## chalcopyrite ZnSiP2 in I-42d, P on Zn's site, in the growth that favours it most
r²SCAN with HSE06 band edges results
formation energy with Fermi level in mid gap: 1.98 eV

## BiMg₂Pd₈ in Immm, #71
DFT (r2SCAN) results
formation energy: -0.35 eV/atom

## F₆Hg₃O₂V in C2/m, #12
hybrid DFT (HSE06) results
theoretical band gap: 2.54 eV

## Ba₂CaPd₃Sb₄ in P-4m2, #115
r²SCAN+rVV10 results
resistivity times mean free path along worst axis: 71.5 ×10⁻¹⁶ Ω m²

## CuO₆PtSr₂ in I4/m, #87
DFT (r2SCAN) results
nearest neighbours (Cu–O): 1.96 Å
nearest neighbours (Pt–O): 1.97 Å
nearest neighbours (Sr–O): 2.55 Å

## F₅Fr₂NbO in I4mm, #107
BLYP results
theoretical band gap: 4.49 eV

## AlSe₃Y in Pm, #6
r²SCAN+rVV10 results
elastic constant (C46): -0.9 GPa

## Be₂Si₃Ti₃(131) surface in Cmcm, #63
DFT (r2SCAN) results
work function: 4.42 eV

## rutile GeO₂ in P4₂/mnm, #136, Al incorporated on the Ge sublattice (Al_Ge)
r²SCAN with HSE06 band edges results
remark: further charges may be stable
transition level above valence band (0/-1): 0.71 eV
transition level below conduction band (0/-1): 3.03 eV

## Co6Ir in C2/c
DFT (r2SCAN) results
volume: 11.3 Å³/atom

## TiPdPb in F-43m
DFT (LDA) results
lowest optical phonon at the zone centre (negative if imaginary): 170.8 cm⁻¹
birefringence (extraordinary less ordinary index): 0.000

## Ta₀.₆Al₀.₄O₂.₁/4H-SiC interface
r²SCAN with hybrid band edges results
remark: a learned potential made the glass; this method failed a lab check: barrier for electrons
electron barrier: 0.758 eV

## InLiPtZr in F-43m, #216
DFT-PBEsol results
hole mass (harmonic mean over directions): 0.739 m_e
shear modulus (Hill average): 70.25 GPa
Young's modulus (Hill average): 179.4 GPa
elastic constant C11: 189.0 GPa
elastic constant C12: 106.4 GPa

## BiIn2S4 in Imma
r²SCAN+rVV10 results
volume: 25.6 Å³/atom

## InO₆SnSr₂ in P2₁/c, #14
DFT (r2SCAN) results
density: 6.08 g/cm³

## orthorhombic Ca₂Si(001) with a hexagonal CdSe(11-20) overlayer
r²SCAN+rVV10 results
work of separation: 1.12 J/m²
shortest distance across: 2.43 Å
interface dipole: 1.52 eV